Calculated properties

At the the free ion's multiplets level, SmSbTe [P4/nmm] shows an effective paramagnetic moment μ_eff of the isolated f-electron ion at room temperature of 1.6 μB.
According to the free ion's multiplets, HoAg2In [Fm-3m] has an effective paramagnetic moment μ_eff of the isolated f-electron ion at room temperature of 10.5 μB.
At the the free ion's multiplets level, EuAc3O4S2 [P3m1] shows an effective paramagnetic moment μ_eff of the isolated f-electron ion at room temperature of 3.1 μB.
At the the free ion's multiplets level, Sm3SnN [Pm-3m] shows an effective paramagnetic moment μ_eff of the isolated f-electron ion at room temperature of 1.6 μB.
At the the free ion's multiplets level, YbB2 [P6/mmm] shows an effective paramagnetic moment μ_eff of the isolated f-electron ion at room temperature of 4.5 μB.
At the the free ion's multiplets level, CsEuZnO3 [Cmcm] shows an effective paramagnetic moment μ_eff of the isolated f-electron ion at room temperature of 3.1 μB.
According to the free ion's multiplets, Sr2YbTaO6 [P21/c, no. 14] has an effective paramagnetic moment μ_eff of the isolated f-electron ion at room temperature of 4.5 μB.
According to the free ion's multiplets, GdPt2Cd5 [Immm, no. 71] has an effective paramagnetic moment μ_eff of the isolated f-electron ion at room temperature of 7.9 μB.
According to the free ion's multiplets, Eu(OH)2Cl [P21/m] has an effective paramagnetic moment μ_eff of the isolated f-electron ion at room temperature of 3.1 μB.
According to the free ion's multiplets, SmHg2Ga2 [I4/mmm, no. 139] has an effective paramagnetic moment μ_eff of the isolated f-electron ion at room temperature of 1.6 μB.
At the the free ion's multiplets level, Eu2Hf2O5S2 [I4/mmm, no. 139] shows an effective paramagnetic moment μ_eff of the isolated f-electron ion at room temperature of 3.1 μB.
At the the free ion's multiplets level, CmAu2Ge2 [P21/m, no. 11] shows an effective paramagnetic moment μ_eff of the isolated f-electron ion at room temperature of 7.7 μB.
According to the free ion's multiplets, SmBiPo [Pnma] has an effective paramagnetic moment μ_eff of the isolated f-electron ion at room temperature of 1.6 μB.
At the the free ion's multiplets level, Eu2MgPBr3 [P-3m1, no. 164] shows an effective paramagnetic moment μ_eff of the isolated f-electron ion at room temperature of 7.9 μB.
According to the free ion's multiplets, Sm4Bi3 [I-43d] has an effective paramagnetic moment μ_eff of the isolated f-electron ion at room temperature of 1.6 μB.